{"formula": "Au(111) (Fm-3m)/Bi2Sn2O7(110) (Fd-3m) interface", "xc": "r2SCAN+rVV10", "minimum interfacial distance [Å]": 2.21, "interface dipole [eV]": 0.440}